## La2Pd4Si3P (space group P4mm)
r2SCAN results
volume-specific absorption cross-section σ_abs/V of a small sphere in H₂O (400–700 nm): 21 μm²/μm³
volume-specific absorption cross-section σ_abs/V of a small sphere in H₂O (700–1350 nm): 8.3 μm²/μm³

## C14 Mn₂Pr (space group P6₃/mmc)
r2SCAN results
bulk modulus B: 48 GPa

## Tl2PdCl4 (space group P4/mmm), at 300 K
r2SCAN+rVV10 results
κ_L ∥ a (within one 100 nm grain): 0.45 W/(m·K)
b-axis lattice thermal conductivity of a single 100 nm grain: 0.45 W/(m·K)
intragranular κ_lat along the c axis (grain size 100 nm): 0.49 W/(m·K)

## hexagonal LiNaSn₂Te₃ (space group P6₃mc)
r2SCANh results
total magnetic moment per atom: 0.00 μ_B/atom

## trigonal BaBiO₆Pt (space group P312)
r2SCAN results
298 K rms displacement ⟨u_c²⟩^(1/2) of barium atoms: 0.089 angstrom
298 K rms displacement ⟨u_⊥c²⟩^(1/2) of barium atoms: 0.113 angstrom
298 K rms displacement ⟨u_c²⟩^(1/2) of bismuth atoms: 0.099 angstrom
298 K rms displacement ⟨u_⊥c²⟩^(1/2) of bismuth atoms: 0.084 angstrom
298 K rms displacement ⟨u_c²⟩^(1/2) of platinum atoms: 0.091 angstrom
298 K rms displacement ⟨u_⊥c²⟩^(1/2) of platinum atoms: 0.080 angstrom

## orthorhombic GaInN₂ (space group Pmc2₁), hole transport
HSE06 + spin-orbit coupling results
peak thermoelectric power factor per relaxation time at 300 K: 10 ×10¹⁰ W/(m K² s)
peak thermoelectric power factor per relaxation time at 600 K: 32 ×10¹⁰ W/(m K² s)
peak thermoelectric power factor per relaxation time at 900 K: 56 ×10¹⁰ W/(m K² s)

## cubic Ac₄Cl₄S₃Se (space group P4̄3m)
PBEsol results
cell volume per atom: 28.6 Å^3/atom

## BaPbI (space group R-3m)
vdW-DF3-opt1 results
elastic stiffness constant C44: 10.50 GPa
Hill-averaged Poisson ratio: 0.311